Computed values

DFT (r2SCAN) gives tetragonal TiCd [P4/nmm, tetragonal] a magnetic moment of 0.00 μB/formula unit.
PW91 gives orthorhombic WMoIr2Co4 [Amm2, orthorhombic] (remark: another spin order may be lower) a net magnetic moment of 1.48 μB/formula unit.